Simulation summary

When CoMnO₄ (space group Pmc2₁, #26) is calculated with r2SCAN+U+rVV10, the barrier to sliding is 1.79 meV/Å² and the barrier to sliding, at the harder gap if there are two is 1.79 meV/Å². When AlCrS₃ (space group Cmc2₁, #36) is calculated with r2SCAN+rVV10, the barrier to sliding is 3.58 meV/Å². We ran r2SCAN+rVV10 on TaSe₅ (space group Cmcm, #63) and found that its barrier to sliding is 4.18 meV/Å² and its barrier to sliding, at the harder gap if there are two is 4.18 meV/Å². We ran rev-vdW-DF2 on SrBiS₂F (space group P4/nmm, #129) and found that its barrier to sliding is 13.93 meV/Å² and its barrier to sliding, at the harder gap if there are two is 13.93 meV/Å². We ran r2SCAN+rVV10 on RbIn (space group R-3m) and found that its barrier to sliding is 0.15 meV/Å² and its barrier to sliding, at the harder gap if there are two is 0.15 meV/Å². When ScIn₂Se₄ (space group R-3m, #166) is calculated with r2SCAN+rVV10, the barrier to sliding is 1.75 meV/Å² and the barrier to sliding, at the harder gap if there are two is 1.75 meV/Å². We ran r2SCAN+rVV10 on LaHCl₂ (space group P6₃/mmc, #194) and found that its barrier to sliding is 1.34 meV/Å² and its barrier to sliding, at the harder gap if there are two is 1.34 meV/Å². We ran r2SCAN+rVV10 on Ba₄O₃ (space group R-3m, #166) and found that its barrier to sliding is 0.67 meV/Å² and its barrier to sliding, at the harder gap if there are two is 0.67 meV/Å². When Co₅Te₄O₁₁Cl₄ (space group P-1, #2) is calculated with r2SCAN+U+rVV10, the barrier to sliding is 5.10 meV/Å². We ran r2SCAN+rVV10 on 1T-titanium(IV) sulfide (space group P-3m1, #164) and found that its barrier to sliding is 3.29 meV/Å² and its barrier to sliding, at the harder gap if there are two is 3.29 meV/Å². When GeS2 (space group P-3c1) is calculated with r2SCAN+D4, the barrier to sliding is 0.22 meV/Å² and the barrier to sliding, at the harder gap if there are two is 0.22 meV/Å². When Sr₂ZrN₂ (space group P-3m1, #164) is calculated with r2SCAN+rVV10, the barrier to sliding is 0.09 meV/Å² and the barrier to sliding, at the harder gap if there are two is 0.09 meV/Å². When GaSiTe (space group P63mc) is calculated with r2SCAN+D4, the barrier to sliding is 1.14 meV/Å². We ran r2SCAN+D4 on hafnium trisulfide (space group P2₁/m, #11) and found that its barrier to sliding is 2.77 meV/Å² and its barrier to sliding, at the harder gap if there are two is 2.77 meV/Å².